crystal; space group; functional; result
InGa7N8; Cmmm; DFT-PBE; "unit-cell volume 326.7 Å³; number of formula units Z 2; volume per atom 10.21 Å³"
zircon-type CeSiO4; -; DFT-r2SCAN; "unit-cell volume 305.0 Å³; number of formula units Z 4; volume per atom 12.71 Å³"
rock-salt LiCl; -; MS2; "unit-cell volume 131.5 Å³; number of atoms in the cell 8"
W4Se5Te3; Cm; r2SCAN+D3(BJ); "unit-cell volume 539.5 Å³; number of formula units Z 2"